compound & symmetry & functional & result \\
\hline
tetragonal AgZn₂GaO₄ & I-42m & r2SCAN & electron polaron coupling constant α 0.677; Eb (electron polaron) 41 meV; polaronic electron mass 0.21 m_e; Fröhlich coupling constant α for holes 2.95; binding energy of the hole polaron 182 meV; polaron effective mass mp* (holes) 6.3 m_e \\
Rb2C2O4 & P21/c & r2SCAN & electron polaron coupling constant α 12.3; average LO phonon energy 28 meV \\
monoclinic LaTaON₂ & P2₁/c & r2SCAN & electron polaron coupling constant α 1.33; Eb (electron polaron) 99 meV; polaronic electron mass 0.93 m_e; Fröhlich coupling constant α for holes 2.30; binding energy of the hole polaron 172 meV; polaron effective mass mp* (holes) 3.6 m_e \\
orthorhombic Ca₂SnGeN₄ & Pmn2₁ & r2SCAN & electron polaron coupling constant α 0.596; Eb (electron polaron) 43 meV; polaronic electron mass 0.24 m_e; average LO phonon energy 71 meV \\